Calculated properties

formula  space group  functional  result
Ti$_2$HfN$_3$  Immm  rev-vdW-DF2  unit cell volume 123.0 Å³; number of atoms in the cell 12
MnIr5  Cm  r2SCAN meta-GGA  volume of the unit cell (12 atoms) 169.2 Å³